* tetragonal Fe-Ni-Zn compound FeNi4Zn5 (space group P4/mmm, #123): r2SCAN mean Bader charge on iron atoms 0.13 e, mean Bader charge on nickel atoms -0.23 e, mean Bader charge on zinc atoms 0.16 e
* trigonal zinc(II) sulfide (space group P3m1, #156), Al incorporated on the Zn sublattice, 1b site (1/3, 2/3, 0.38), under the growth conditions most favorable for the defect: r2SCAN with HSE06 band edges formation energy (EF = Eg/2) -0.33 eV
* orthorhombic Mg4(CN2)N2 (space group Pnma, #62): HSE06 high-frequency relative permittivity 4.19, RI 2.05, birefringence Δn 0.162, reflectance in the transparent region below the gap 0.118, electronic polarizability 12.3 Å³ per formula unit
* CmZrO4 (space group R-3m): r2SCAN Vzz at the Zr nucleus -4.86 ×10²¹ V/m², quadrupole asymmetry parameter for zirconium 0.00, magnitude of e²qQ/h at the Zr site 20.7 MHz, highest zero-field quadrupole resonance frequency of the Zr nuclei 6.20 MHz
* PrMg(100)/Mg3Sb2(0001) Schottky contact: r2SCAN+rVV10 with HSE06 band edges (remark: this method failed a lab check: a barrier's change between two metals on one substrate; 4f levels left out) n-type Schottky barrier height -0.340 eV, p-type Schottky barrier height 0.858 eV
* tetragonal ordered In0.875Ga0.125Sb (space group P-4m2, #115), uniaxial strain ∥ [110]: -1.6%: r2SCAN V/N 34.3 Å³/atom
* Al2O3-HfO2-La2O3 glass (42.5 mol% HfO2 and 3.9 mol% La2O3, balance Al2O3): r2SCAN+rVV10 (remark: a learned potential made the glass) mass density ρm 5.487 g cm⁻³, elastic modulus 142.824 GPa, average cation coordination 5.213, average bond length 1.964 angstrom, formation energy E_f -3.390 eV per atom
* AlAs0.745Sb0.255 (space group F-43m, #216), random solid solution: r2SCAN+rVV10 formation energy per atom -0.49 eV per atom
* Mn8Co15AuSn8 (space group F-43m): r2SCAN K0 168 GPa
* cubic BaTeF6 (space group Fm-3m, #225): r2SCAN minimum optical phonon frequency ω_min at the Γ point (imaginary modes negative) -55.03 1/cm
* hexagonal Ti4ZnInN2 (titanium zinc indium nitride) (space group P-6m2, #187): TM electronic density of states near the Fermi level (within about 0.2 eV) 0.464 states/eV per atom
* tetragonal SrCu2AlS4 (strontium copper aluminum sulfide) (space group I-42m, #121): r2SCAN total magnetic moment per atom 0.00 μB/atom
* hexagonal Nb5Si3B (space group P63/mcm, #193), neutral B vacancy, B-rich regime: r2SCAN ΔEf 0.69 eV
* Li2S(110) on BiGaO3(001): r2SCAN+rVV10 interface separation energy 1.05 J/m2, shortest nearest-neighbour distance across the interface 1.88 angstrom, interfacial dipole -0.583 eV
* tetragonal LaScCo4B4 (lanthanum scandium cobalt boride) (space group P4/mmm, #123): r2SCAN Vzz at the La nucleus -25.7 ×10²¹ V/m², quadrupole asymmetry parameter for lanthanum 0.00, magnitude of e²qQ/h at the La site 128 MHz, highest zero-field quadrupole resonance frequency of the La nuclei 27.4 MHz, Vzz at the Sc nucleus -4.71 ×10²¹ V/m², quadrupole asymmetry parameter for scandium 0.00
* La4As3O4 (space group Amm2), (010) surface, ending in La4As3O4 over La4As3O4: r2SCAN outward relaxation of surface La atoms relative to the slab center -0.14 angstrom